First-principles data

formula & symmetry & method & result \\
\hline
FrRbCuAgTe$_{2}$ & #12 & HSE & cell volume 850.0 Å³; number of atoms in the cell 24 \\
TiVC$_{2}$ & #166 & MACE-MPA-0 (machine-learned potential) & unit cell volume (hexagonal axes, Z = 3) 113.8 Å³ \\